TaC2 in P6/mmm / revPBE / (ρλ)_ab 4.728 10⁻¹⁶ Ω m² / ρ × λ parallel to the c axis 4.255 10⁻¹⁶ Ω m²
wurtzite aluminium nitride in No. 186 / r²SCAN+rVV10 / enthalpy of formation -1.68 eV per atom; vs observed: formation enthalpy -76.1 kcal/mol, or -1.65 eV/atom (298 K, dissociation pressure)